DFT results

1. orthorhombic CaNiMnO(PO4)2 [Pnma]: r²SCAN+U unit cell volume (56 atoms) 647.9 Å³
2. tetragonal SrCaPb2O6 [P4/mmm]: PBE cell volume 155.4 Å³, number of formula units Z 1
3. rhombohedral ScHCl [R-3m]: r²SCAN+rVV10 unit cell volume (hexagonal axes, 18 atoms) 275.9 Å³
4. rhombohedral Tl6CdF8 [R-3]: r2SCAN volume of the unit cell (hexagonal axes, Z = 3) 956.7 Å³